compound  symmetry  case  method  result
AlCe3  #221  -  r2SCAN meta-GGA  R(450 nm) 60 %; R(550 nm) 67 %; R(633 nm) 67 %; R(650 nm) 67 %
NbMoS4  R3m  +4.5% shear strain between [11-20] and [1-100]  HISS  near-Fermi-level density of states (DOS, window half-width ≈ 0.2 eV) 0.356 states/eV per atom